## CaY2Pd2 (No. 127)
r²SCAN results
width of the hyperbolic region: 0.00 eV
average imaginary part of the interband relative permittivity (800–2500 nm): 40